First-principles data

crystal & space group & theory & remark & energy of mixing from Ag2CO3 and Ag2CS3 in the P21/m structure [meV/atom] \\
\hline
Ag₄C₂S₃O₃ & #6 & DFT-HSE06 & doubtful: it includes the strain energy of another functional's geometry & -31.82 \\